* La₃Ir in Pnma: r2SCAN meta-GGA energy of formation -0.54 eV/atom
* YZnSbO(100) slab in P4/nmm, 8.1 Å thick film: BEEF-vdW (remark: doubtful: it includes the strain energy of another functional's geometry) surface energy 0.73 J/m2
* Mn₄FeRu₃Ni₄Al₄ in P4̄3m: DFT (PBEsol) density of states within about 0.4 eV of the Fermi level 0.711 states/eV per atom, spin polarisation near the Fermi level 53.56 %, largest spin moment on one atom 2.963 μB
* BaCr₂P₂ in I4/mmm: r2SCAN meta-GGA interband ε2 (3 eV) 7.9, interband ε2 (5 eV) 7.3
* Sc₂Co in I4/mcm: r2SCAN meta-GGA absorption of a small sphere in water (400 to 700 nm) 16 μm²/μm³, absorption of a small sphere in water (700 to 1350 nm) 5.2 μm²/μm³
* LaRhSi₂ in P2₁/m: r2SCAN meta-GGA absorption of a small sphere in water (400 to 700 nm) 15 μm²/μm³, absorption of a small sphere in water (700 to 1350 nm) 6.1 μm²/μm³
* MgCd₂SSe₂ in Imm2: r2SCAN meta-GGA elastic Debye temperature 214.4 K
* ZnO (zinc monoxide), Hᵢ–F_O complex: HSE06 hybrid DFT binding energy (positive if they attract) (Fermi level at the conduction band's bottom) -0.29 eV, binding energy (positive if they attract) (between neutral defects) -0.29 eV
* Ba2NiRh in R3m: r²SCAN+rVV10 electrons per atom (filled shells, Ba 5p) 6.0, band centre from the Fermi level (filled shells, Ba 5p) -13.76 eV, electrons per atom (filled shells, Ni 3d) 9.0, band centre from the Fermi level (filled shells, Ni 3d) -1.45 eV, electrons per atom (filled shells, Rh 4d) 8.8, band centre from the Fermi level (filled shells, Rh 4d) -2.05 eV
* HoCoSi₂ in Cmcm: r2SCAN meta-GGA field gradient Vzz (Co) -0.64 ×10²¹ V/m², field gradient's asymmetry (Co) 0.49, quadrupole coupling size (Co) 6.47 MHz, highest NQR line (Co) 1.35 MHz
* wurtzite zinc monoselenide, under uniaxial strain of -2.25% in the [11̄00] direction, other dimensions fixed: evGW0@r²SCAN calculated band gap 2.76 eV; vs measured: unstrained ZnSe (wurtzite, P63mc): band gap = 2.8 eV (0 K, direct)
* MgCrTi(PO₄)₃ in R3c: r²SCAN+U energy above hull 4 meV/atom, density 3.17 g/cm³
* ZnGa₂SnN₄ in I4̄: DFT (PBEsol) lowest optical phonon at the zone centre (negative if imaginary) 155.5 cm⁻¹
* aluminum arsenide (110)/germanium selenide (100): r²SCAN+rVV10 with HSE06 band edges valence offset (film less substrate) -0.53 eV, conduction offset (film less substrate) 0.12 eV
* CrV₂Te₄ in Cm: r2SCAN meta-GGA net moment 1.15 μB/atom
* LaIn3Se6 in P21/m: r²SCAN+rVV10 distance to the next valence band 0.32 eV
* BiMoO₄ in Pnc2: r²SCAN+U volume 13.1 Å³/atom
* Al2BiSb in Pmc21, (120) surface: RPBE adsorption energy of N by RPBE 0.75 eV
* Cs₂KMnCl₆ in I4/mmm: r²SCAN+U+rVV10 shifted to the HSE06 gap refractive index at 589 nm (across c) 1.81, refractive index at 589 nm (along c) 1.60
* CS₂ (carbon bisulfide) in Cmce: DFT-LDA (remark: doubtful: it relaxed to a cell whose proportions differ from the given one's by over 8%) mean electron mass 0.59 m_e
* Co₂NiGa₂ in Cmcm: r2SCAN meta-GGA log moment slope with log volume 1.20, hydrostatic bulk modulus 178 GPa
* YRu2B2 in I4/mmm: r2SCAN meta-GGA states at the Fermi level 0.37 per eV per atom
* RhPBr2 in P3m1: HSE06 hybrid DFT calculated band gap 1.92 eV
* AgCuPO₄ in I4̄: r2SCAN meta-GGA electron mass (in the ab plane) 4.1 m_e, electron mass (along c) 3.9 m_e
* Co₂NiRh₅ in I4/mmm: r2SCAN meta-GGA mean Bader charge (Co) 0.47 e, mean Bader charge (Ni) 0.15 e, mean Bader charge (Rh) -0.22 e
* Sr2SiS4 in P21/m: r2SCAN meta-GGA elastic constant (C46) -3.8 GPa
* Cr₆RuIr₅ in Immm: r2SCAN meta-GGA states at the Fermi level 1.29 per eV per atom
* La₂Ni₂GeSi in P6̄m2: r2SCAN meta-GGA quadrupole coupling size (Ge) 5.98 MHz, highest NQR line (Ge) 0.997 MHz, field gradient Vzz (Si) 0.25 ×10²¹ V/m², field gradient's asymmetry (Si) 0.00
* BaZn₂Ga₂ in I4/mmm, spin-orbit: if heavy: linear response in r²SCAN electron-phonon coupling λ in r2SCAN, with any correction for spin-orbit coupling 0.61
* ReCl₆ (rhenium(VI) chloride) in R3̄: r²SCAN+rVV10 log moment slope with log volume -0.11, hydrostatic bulk modulus 17.9 GPa
* Mn₄(PO₄)₃ in P1̄: r²SCAN+U energy above hull 36 meV/atom, density 3.33 g/cm³
* Aea2 Si2CN4(100) on I41/a NbO2(101): r²SCAN+rVV10 work of separation 1.46 J/m², shortest distance across 1.64 Å, interface dipole 1.60 eV